Simulation summary

Task: estimate the r2SCAN+rVV10 result for KCl(100) on top of K2PtS2(001).
Answer: work per unit area to separate the interface into two free surfaces 0.307 J m-2, minimum atom–atom distance between film and substrate 2.99 Å and potential step due to the interface dipole 1.13 eV